Calculated properties

At the r2SCAN+U level, Mo3Cu2Rb2O12 in C2/c shows a volume of 17.4 Å³/atom.

At the r2SCAN meta-GGA level, GaNa2F5 in Cmcm shows a calculated band gap of 6.64 eV.

According to r2SCAN+U, Tl-1212 Cu2PrBa2TlO7 has a mean Bader charge (Tl) of 1.36 e, a mean Bader charge (Ba) of 1.56 e, a mean Bader charge (Pr) of 2.20 e, a mean Bader charge (Cu) of 1.08 e and a mean Bader charge (O) of -1.26 e.

At the r2SCAN+rVV10 with HSE06 band edges level, Se vacancy in MgHgSe2 in P3m1 (site 1a at 0 0 0.63, in the growth that favours it most) shows a formation energy with Fermi level in mid gap of 0.98 eV.

At the r2SCAN meta-GGA level, In2Ni4Ca3 in C2/m shows an elastic constant (C44) of 33.1 GPa, an elastic constant (C55) of 18.7 GPa, an elastic constant (C66) of 23.0 GPa, an elastic constant (C15) of -3.7 GPa, an elastic constant (C25) of 13.1 GPa and an elastic constant (C35) of 8.1 GPa.

At the DFT (PBEsol) level, Ir3Mn in Pm-3m shows a calculated band gap of 0.00 eV.

According to r2SCAN meta-GGA, SnIn5Y2 in Pbam has a unscreened plasma energy of free electrons of 5.36 eV, a least unscreened plasma energy over polarisations of 5.12 eV, a lowest plasmon of 12.37 eV, a plasmonic quality −ε1/ε2 at 633 nm of 0.66, a sunlight absorbed by an opaque piece of 27 % and a daylight through a 10 nm film of 18 %.

According to BEEF-vdW, Sn substituting for In in Hf5NbIn2 in C2/m (1 in 8) has a density of states within about 0.4 eV of the Fermi level of 0.915 states/eV per atom.